Simulation summary

InAl3Sb2As2 [No. 8] ((010) plane strained biaxially by +1.6%, remaining dimensions unchanged) was studied in HSE06 hybrid DFT, where its computed direct band gap equals 0.450 eV, its strain energy equals 6.167 meV per atom and its average in-plane stress (tensile positive) equals 2.186 GPa.